crystal; space group; system; method; remark; result
VH4O2ICl; Cm; -; MS-B86bl; "not the ground state; doubtful: it relaxed to a cell whose proportions differ from the given one's by over 8%"; mean electron mass 1.61 m_e
Nb5Rh4Pt; P4/mmm; -; r2SCAN; -; "absorption of a small sphere in water (400 to 700 nm) 10 μm²/μm³; absorption of a small sphere in water (700 to 1350 nm) 4.6 μm²/μm³"
CaAl₂SiN₄; Pmn2₁; -; r2SCAN; -; bulk modulus 179 GPa
olivine LiCoAsO₄; -; -; HSE06; -; computed band gap 3.9 eV
TaNi₂Ir; Cmcm; -; r2SCAN; metallic, and in good metals electrons carry most of the heat; "bulk over shear modulus 2.45; longitudinal sound speed 5.19 km/s; transverse sound speed 2.67 km/s; mean sound speed 2.99 km/s; Debye temperature 378 K; minimum lattice thermal conductivity 1.1 W/(m K)"
La8P3Te4S; R-3m; -; r2SCAN+rVV10; -; "mean Bader basin volume (La) 23.6 Å³; mean Bader basin volume (P) 32.7 Å³; mean Bader basin volume (Te) 41.7 Å³; mean Bader basin volume (S) 29.8 Å³"
InGaI₆; C2; -; SCAN; -; computed band gap 1.4 eV
CrMoF₆; R3̄; -; r2SCAN+U; -; "bulk over shear modulus 1.06; longitudinal sound speed 4.16 km/s; transverse sound speed 2.69 km/s; mean sound speed 2.95 km/s; Debye temperature 375 K; minimum lattice thermal conductivity 0.97 W/(m K)"
BaAl₂Si₂O₈; P3̄; holes; r2SCAN+SOC; The holes are so heavy that they may hop rather than move in bands, which the calculation assumes; "Seebeck coefficient at 600 K (doping 1e+18 per cm³) 869 μV/K; Seebeck coefficient at 600 K (doping 1e+19 per cm³) 671 μV/K; Seebeck coefficient at 600 K (doping 1e+20 per cm³) 473 μV/K; Seebeck coefficient at 600 K (doping 1e+21 per cm³) 275 μV/K"
Ni₂PtF₈; C2/m; -; r2SCAN+U; -; "field gradient Vzz (Ni) 2.87 ×10²¹ V/m²; field gradient's asymmetry (Ni) 0.99; quadrupole coupling size (Ni) 11.2 MHz; highest NQR line (Ni) 6.47 MHz"
CaLa2Ni4Ga2; C2/m; (010) surface, 8.3 Å film; BEEF-vdW; -; work function 3.3 eV
MgHfRhPt; F4̄3m; -; r2SCAN; -; "interband ε2 (0.5 eV) 33; interband ε2 (0.75 eV) 33; interband ε2 (1 eV) 28; interband ε2 (1.25 eV) 12; interband ε2 (1.5 eV) 9.1; interband ε2 (2 eV) 6.2"
EuCdBi₂; I4/mmm; -; r2SCAN+rVV10; -; energy of formation -0.6 eV/atom
Ba₂Ge₂AsP₃; C2; +0.8% uniaxial strain along [001]; HSE06; -; "computed smallest direct gap 1.401 eV; energy relative to the unstrained cell 0.398 meV/atom; uniaxial stress, positive in tension 0.635 GPa"
PtBe₅; F4̄3m; holes; r2SCAN+SOC; The undoped crystal's own electrons and holes change the coefficient by 10 μV/K or more up to 10¹⁹ per cm³ at 300 K, up to 10²⁰ at 600 K and up to 10²⁰ at 900 K, and the second set's often at heavier doping and lower temperature too. Those values hang on the gap, and on giving electrons and holes the same relaxation time. HSE06 gives these bands a gap of 0.31 eV; "Seebeck coefficient at 600 K (doping 1e+18 per cm³) 97 μV/K; Seebeck coefficient at 600 K (doping 1e+19 per cm³) 112 μV/K; Seebeck coefficient at 600 K (doping 1e+20 per cm³) 167 μV/K; Seebeck coefficient at 600 K (doping 1e+21 per cm³) 68 μV/K"
Ba5Ni; Cm; -; r2SCAN; -; energy of formation 0.1 eV/atom
Ni2Ge3; Pnma; -; r2SCAN; -; "elastic constant (C11) 224 GPa; elastic constant (C12) 99.1 GPa; elastic constant (C13) 88.1 GPa; elastic constant (C22) 132 GPa; elastic constant (C23) 91.5 GPa; elastic constant (C33) 229 GPa"
AcAlRuO₆; P3̄1c; -; HSE06; -; computed band gap 1.5 eV
KCmMo₂O₈; I4̄; -; r2SCAN; -; "energy above hull 10 meV/atom; cohesive energy 5.79 eV/atom; density 5.91 g/cm³; net moment 0.00 μB per formula unit; formation energy with spin-orbit coupling -2.558 eV/atom"
Ag₂CuSn; P4/mmm; -; r2SCAN; -; "shear modulus 26.3 GPa; Young's modulus 72.4 GPa; Poisson ratio 0.38; density 9.54 g/cm³; hydrostatic bulk modulus 97.8 GPa; universal anisotropy index 0.78"
Mn(PF₆)₂; P1̄; -; r2SCAN+U+rVV10; -; "Neel temperature 1.0 K; mean field temperature 2.4 K; Curie Weiss temperature -2.7 K; magnon bandwidth 0.26 meV; fastest magnon speed 0.18 km/s; slowest magnon speed 0.01 km/s"
TlAuS; Pmma; -; r2SCAN+rVV10; -; "electrons per atom (filled shells, Tl 6s) 1.9; band centre from the valence band top (filled shells, Tl 6s) -4.98 eV; electrons per atom (filled shells, Tl 6p) 1.1; electrons per atom (filled shells, Au 5d) 9.5; band centre from the valence band top (filled shells, Au 5d) -4.08 eV; electrons per atom (filled shells, S 3p) 4.6"
CsLi₂Cl₂F; Cmcm; -; r2SCAN; -; r2SCAN gap without the coupling 6.11 eV
Y₅IrAu₂; Pbam; -; r2SCAN; -; "absorption of a small sphere in water (400 to 700 nm) 22 μm²/μm³; absorption of a small sphere in water (700 to 1350 nm) 6.9 μm²/μm³"